Simulation summary

formula	symmetry	case	method	result
Rh1 Sb2	P2_1/c, No. 14	at a temperature of 600 K	r²SCAN	lattice thermal conductivity 7.6 W/(m K); isotopically pure lattice thermal conductivity 7.7 W/(m K); lattice thermal conductivity in 100 nm grains 5.0 W/(m K); lattice thermal diffusivity 4.1 mm²/s; isochoric heat capacity 1.85 MJ/(m³ K); heat capacity weighted anharmonic linewidth percent of frequency 0.80
LaMoO4	Cmcm	at 600 K	r2SCAN+U	lattice thermal conductivity (a) 4.3 W/(m K); lattice thermal conductivity (b) 1.5 W/(m K); lattice thermal conductivity (c) 2.2 W/(m K)
Ag1 F4 K2	P2_1/c, No. 14	at a temperature of 300 K	r²SCAN	lattice thermal conductivity (a) 1.4 W/(m K); lattice thermal conductivity (b) 1.2 W/(m K); lattice thermal conductivity (c) 1.2 W/(m K)
Ca1 O4 Ru1	I4_1/amd, No. 141	at a temperature of 300 K	r²SCAN	lattice thermal conductivity (a) 2.5 W/(m K); lattice thermal conductivity (b) 2.5 W/(m K); lattice thermal conductivity (c) 3.5 W/(m K)
Cd1 Ga4 S1 Sb4	R3m, No. 160	at a temperature of 300 K	r2SCAN+rVV10	lattice thermal conductivity 13 W/(m K); isotopically pure lattice thermal conductivity 13 W/(m K); lattice thermal conductivity in 100 nm grains 5.4 W/(m K); lattice thermal diffusivity 9.0 mm²/s; isochoric heat capacity 1.41 MJ/(m³ K); heat capacity weighted anharmonic linewidth percent of frequency 0.80
I-Cu2WS4	-	at a temperature of 300 K	r2SCAN+rVV10	lattice thermal conductivity (a) 9.9 W/(m K); lattice thermal conductivity (b) 9.9 W/(m K); lattice thermal conductivity (c) 1.7 W/(m K)
MgSnTeO6	P-31c	at 600 K	r²SCAN	lattice thermal conductivity 4.3 W/(m K); isotopically pure lattice thermal conductivity 4.3 W/(m K); lattice thermal conductivity in 100 nm grains 3.5 W/(m K); lattice thermal diffusivity 1.3 mm²/s; isochoric heat capacity 3.23 MJ/(m³ K); heat capacity weighted anharmonic linewidth percent of frequency 3.0
Hf1 La1 O6 Ta1	P-31c, No. 163	at a temperature of 300 K	r²SCAN	lattice thermal conductivity (a) 5.1 W/(m K); lattice thermal conductivity (b) 5.1 W/(m K); lattice thermal conductivity (c) 3.8 W/(m K)
Cd1 O1	R3m, No. 160	at a temperature of 300 K	r²SCAN	lattice thermal conductivity (a) 11 W/(m K); lattice thermal conductivity (b) 11 W/(m K); lattice thermal conductivity (c) 12 W/(m K)
Fe4 Ni1 O8 Zn1	R3m, No. 160	at a temperature of 600 K	r2SCAN+U	lattice thermal conductivity 9.3 W/(m K); isotopically pure lattice thermal conductivity 9.3 W/(m K); lattice thermal conductivity in 100 nm grains 5.4 W/(m K); lattice thermal diffusivity 2.6 mm²/s; isochoric heat capacity 3.64 MJ/(m³ K); heat capacity weighted anharmonic linewidth percent of frequency 3.5
Nd1 S3 Yb1	Cmcm, No. 63	at a temperature of 600 K	r²SCAN	lattice thermal conductivity (a) 1.9 W/(m K); lattice thermal conductivity (b) 0.95 W/(m K); lattice thermal conductivity (c) 0.87 W/(m K)
Ba2 Bi2 O2 Se3	C2/m, No. 12	at a temperature of 600 K	r2SCAN+rVV10	lattice thermal conductivity 0.88 W/(m K); isotopically pure lattice thermal conductivity 0.88 W/(m K); lattice thermal conductivity in 100 nm grains 0.79 W/(m K); lattice thermal diffusivity 0.57 mm²/s; isochoric heat capacity 1.54 MJ/(m³ K); heat capacity weighted anharmonic linewidth percent of frequency 6.7